[hybrid DFT (HSE06)] amorphous InGaZnO4, interstitial Zn, mean over sites (remark: this method failed its lab check; a learned potential made the glass; only 1 of 6 sites gave a value): transition level ε(2+/0) measured from the VBM = 3.00 eV, transition level ε(2+/0) measured down from the CBM = -0.21 eV
[DFT (r2SCAN)] Ag6Se2S in No. 15 (remark: elastically unstable): mass per unit volume = 6.45 g/cm3
[DFT (r2SCAN)] Hf2BN in Cmcm: B_0 = 231 GPa
[DFT (r2SCAN)] zirconium tungsten nitride (Zr15WN16) in No. 187: magnetic moment per atom = 0.00 μ_B/atom
[DFT (r2SCAN)] Ta2O5 in Cmcm, at 600 K: frequency ω at which the normalized cumulative κ_L reaches 50% = 60 1/cm, frequency ω at which the normalized cumulative κ_L reaches 90% = 350 1/cm
[DFT (r2SCAN)] Ho6Co2Ga intermetallic in No. 71: elastic modulus c11 = 101 GPa, elastic modulus c12 = 33.8 GPa, elastic modulus c13 = 43.2 GPa, elastic modulus c22 = 92.3 GPa, elastic modulus c23 = 37.8 GPa, elastic modulus c33 = 103 GPa
[DFT (r2SCAN)] lanthanum aluminum oxide (La3AlO6) in No. 36: B_0 = 125 GPa
[r2SCAN with HSE06 band edges] pseudowollastonite-type BaGeO3, Cl incorporated on the O sublattice (Cl_O), Wyckoff site 8f, x = 0.22, y = 0.41, z = 0.39: photoluminescence linewidth at 300 K for recombination of a valence-band hole with the defect in charge state -1 = 0.69 eV
[r2SCAN+U] nichromite (NiCr2O4) (remark: in the listed cell's axes, as a mean over any domains of the calculated Imma structure): c11 = 261 GPa, c12 = 163 GPa, c13 = 163 GPa, c33 = 261 GPa, c44 = 80.0 GPa, c66 = 80.0 GPa [lab value: C11 = 252 GPa (spinel), C12 = 140 GPa (spinel), C44 = 83.5 GPa (spinel)]
[r2SCAN with HSE06 band edges] AlGeP in No. 156, P vacancy (V_P), 1c site (2/3, 1/3, 0.41), most favorable growth conditions for the defect: ΔH_f (E_F = E_VBM + E_g/2) = 2.47 eV
[DFT (r2SCAN)] La6In2C in Fm-3m: d ln M/d ln V = 0.74, bulk modulus B = 40.4 GPa
[r2SCAN + SOC] Ba2P7Cl in P21/m: 900 K thermoelectric power (TEP) without doping = 100 uV/K